DFT results

Q: What does HSE06 + SOC give for holes in Ba3Sc2O5Se in P4/mmm, No. 123?
A: The highest power factor normalised by the relaxation time at room temperature with a Seebeck coefficient of magnitude no less than 100 microvolts per K is 4.6 ×10¹⁰ W/(m K² s).